DFT results

r2SCAN+D3(BJ)-ATM+SOC gives Hf2 N4 V1 Zr1 in P-6m2, #187 a unit cell volume (8 atoms) of 87.34 Å³ and a volume per atom of 10.92 Å³. DFT (PBEsol) predicts that N2 V1 Zr1 in P4/mmm, #123 has a unit cell volume of 41.56 Å³ and a number of atoms in the cell of 4.